DFT results

LaZrGe2 (P21/m, No. 11) / r²SCAN+rVV10 / unit cell volume 178.8 Å³ / number of atoms in the cell 8
CuNiO2 (C2/m, No. 12) / r²SCAN+U / cell volume V (Z = 2) 76.80 Å³
chalcopyrite CdSiAs2 (I-42d, No. 122) / r2SCAN meta-GGA / cell volume 383.1 Å³ / number of atoms in the cell 16
SrAlInSnO6 (R3, No. 146) / DFT (PBEsol) / cell volume V (hexagonal axes) 430.9 Å³ / number of atoms in the cell 30
GaAlP2 (Cm) / PBEsol+D3(BJ) / unit cell volume (16 atoms) 321.3 Å³
Ga15P5Se11 (Cm, No. 8) / r²SCAN+rVV10 / volume of the conventional unit cell (62 atoms) 1427 Å³
Sr4FeSe5 (P4/nmm) / r2SCAN meta-GGA / unit cell volume (20 atoms) 592.8 Å³ / volume per atom 29.64 Å³
LiCa2PdH6 (Fm-3m, No. 225) / r2SCAN meta-GGA / unit-cell volume 400.8 Å³ / number of atoms in the cell 40